Simulation summary

P-type carriers in orthorhombic SrAl$_{2}$O$_{4}$ (Ama2, #40) was studied in r²SCAN + SOC, where its S (900 K, doping 1e+18 cm⁻³) equals 826 uV/K, its S (900 K, doping 1e+19 cm⁻³) equals 628 uV/K, its S (900 K, doping 1e+20 cm⁻³) equals 430 uV/K and its S (900 K, doping 1e+21 cm⁻³) equals 233 uV/K.